Within r2SCAN with spin–orbit coupling, Sc4ZrCo5 (P4/mmm, #123) is found to have a net spin magnetization of 0.13 T.
Within r2SCAN+rVV10, Ba3SiF (C2/m, #12) is found to have an E_form of -1.45 eV per atom.
Rh7Ir5 (Cmmm) was studied in r2SCAN, where its maximum ρλ over the transport axes equals 4.73 ×10⁻¹⁶ Ω m².
Within r2SCAN, Mg2Ga (P-62c) is found to have a ħω_p of 4.2 eV, a root-mean-square Fermi velocity of 0.67 ×10⁶ m/s, a D(EF) including both spins of 0.29 per eV per atom, an EPC constant λ of 0.46, a transport e-ph coupling strength (λtr) of 0.52 and a phonon energy at 50% of the integrated transport EPC strength λtr of 11 meV.
Cr2FeZnN (P4/mmm, #123) was studied in r2SCAN, where its zinc electric field gradient (Vzz) equals -1.11 ×10²¹ V/m², its EFG asymmetry parameter η at the Zn site equals 0.00, its magnitude of the Zn quadrupole coupling constant equals 3.26 MHz, its max. NQR freq. (Zn) equals 0.978 MHz, its nitrogen electric field gradient (Vzz) equals 1.31 ×10²¹ V/m² and its EFG asymmetry parameter η at the N site equals 0.00.
Within r2SCAN, TiRh5P (P4/mmm, #123) is found to have a per-atom electron population of the occupied Ti(3d) states of 2.7, an occupied Ti 3d band centre relative to EF of -2.28 eV, a per-atom electron population of the occupied Rh(4d) states of 8.2, an occupied Rh 4d band centre relative to EF of -2.78 eV, a per-atom electron population of the occupied P(3p) states of 3.4 and an occupied P 3p band centre relative to EF of -5.43 eV.
Within HSE06 with spin–orbit coupling, electrons in Zn2TeS (P-4m2) is found to have a highest power factor normalised by the relaxation time at 900 K with a Seebeck coefficient of magnitude no less than 100 microvolts per K of 8.5 ×10¹⁰ W/(m K² s).
Within r2SCAN, Fr2AmB2O7 (C2/c, #15) is found to have a saturation magnetic polarisation Js of 0.16 T.
ordered Mg0.5Zn0.5S (P3m1, #156) was studied in r2SCAN, where its mean onsite force constant of the magnesium atoms equals 124 N/m, its mean onsite force constant of the zinc atoms equals 97 N/m and its mean onsite force constant of the sulfur atoms equals 139 N/m.
50.4Nb2O5·20.5Ta2O5·29.1GeO2 glass was studied in r2SCAN (remark: a learned potential made the glass), where its static k value equals 20.913.
NaSi2N3 (Cmc21, #36) was studied in AMSET (on r2SCAN's bands), where its μn in the cell equals 262.5 cm2/V·s and its μp in the cell equals 24.7 cm2/V·s.
HfV2Se6 (C2/m) was studied in r2SCAN+rVV10, where its hafnium electric field gradient (Vzz) equals -11.6 ×10²¹ V/m², its EFG asymmetry parameter η at the Hf site equals 0.88, its magnitude of the Hf quadrupole coupling constant equals 948 MHz, its max. NQR freq. (Hf) equals 186 MHz, its vanadium electric field gradient (Vzz) equals -3.52 ×10²¹ V/m² and its EFG asymmetry parameter η at the V site equals 0.39.
Zr2Al (I4/mcm, #140) (+1.5% uniaxial strain along [100]) was studied in EAM (force field), where its volume per atom equals 21.4 Å^3/atom.
Within r2SCAN, BaPdAg2Ga4 (R-3m) is found to have a 5d-projected local density of states at the Fermi level per eV per barium atom of 0.61, a 4d-projected local density of states at the Fermi level per eV per palladium atom of 0.24, a 4d-projected local density of states at the Fermi level per eV per silver atom of 0.077, a 4s-projected local density of states at the Fermi level per eV per gallium atom of 0.065 and a 4p-projected local density of states at the Fermi level per eV per gallium atom of 0.44.
Within r2SCAN, AgAlGeS4 (I-4, #82) is found to have a main Raman peak position of 294 cm^-1, a percentage contribution of the strongest mode to the total integrated Raman intensity of 34, an absolute Raman efficiency of the dominant peak of 1100 ×10⁻⁹ per cm per sr, a total Raman scattering efficiency of 3100 ×10⁻⁹ per cm per sr and an average electronic permittivity εel of 5.28.
Within AM05, Y4ScAl5 (P4/mmm, #123) is found to have a near-Fermi-level density of states (DOS, window half-width ≈ 0.2 eV) of 0.408 states/eV per atom.
Within r2SCAN, Hf2ZrIr6Pt3 (C2/m) is found to have a volume per atom of 15.6 Å^3/atom.
Within r2SCAN, Hf2WRu5B2 (P4/mbm, #127) is found to have an unscreened free-carrier plasma energy ħω_p of 2.10 eV, a minimum Drude plasma frequency over polarization directions of 2.00 eV, a first (lowest) plasmon energy of 22.68 eV, an interband threshold energy Eib of 0.50 eV, an opaque-surface solar absorptance α_sol of 45 % and a T_vis of a 10 nm film of 13 %.
Free holes in AuRhS2 (R-3m, #166) was studied in r2SCAN with spin–orbit coupling (remark: The undoped crystal's own electrons and holes change the coefficient by 10 μV/K or more up to 10¹⁸ per cm³ at 600 K and up to 10¹⁹ at 900 K, and the second set's often at heavier doping and lower temperature too. Those values, of which some even have their sign reversed, hang on the gap, and on giving electrons and holes the same relaxation time. r2SCAN usually makes a gap too narrow. HSE06 gives these bands a gap of 1.53 eV), where its thermopower at 900 K for a doping level of 1e+18 cm⁻³ equals -142 uV/K, its thermopower at 900 K for a doping level of 1e+19 cm⁻³ equals 488 uV/K, its thermopower at 900 K for a doping level of 1e+20 cm⁻³ equals 391 uV/K and its thermopower at 900 K for a doping level of 1e+21 cm⁻³ equals 197 uV/K.
Within r2SCAN, BaSm2O4 (Pnma) is found to have an rms displacement u_rms of O along [100] at T = 298 K of 0.092 Å, an rms displacement of O along the b axis at 298 K of 0.079 Å and a root mean square atomic displacement (O, ∥ c, 298 K) of 0.089 Å.
Within r2SCAN, ZnGeAs2 (R3m) is found to have an unscreened free-carrier plasma energy ħω_p of 1.68 eV, a minimum Drude plasma frequency over polarization directions of 1.36 eV, a first (lowest) plasmon energy of 16.46 eV, an opaque-surface solar absorptance α_sol of 66 %, a T_vis of a 10 nm film of 49 % and a hyperbolic bandwidth of 0.00 eV.
Within r2SCAN+U, Mg2SnVO6 (P1, #1) (at 600 K) is found to have a frequency ω at which the normalized cumulative κL of 100 nm grains reaches 50% of 95 cm^-1 and a frequency ω at which the normalized cumulative κL of 100 nm grains reaches 90% of 309 cm^-1.
stannite Cu2ZnSiTe4 was studied in r2SCAN+rVV10, where its energy separation between the two highest valence bands equals 0.00 eV.
Ca7SnTa12O38 (R3, #146) was studied in r2SCANh, where its volume per atom equals 13.8 Å^3/atom.